At the DFT-r2SCAN level, Au3Pd8 (C2/m) shows a unit cell volume of 343.9 Å³, a number of atoms in the cell of 22 and a volume per atom of 15.63 Å³. At the PET-OMAD-S (machine-learned potential) level, Cs3RbSe2 (P-4m2) shows a conventional cell volume (6 atoms) of 276.9 Å³.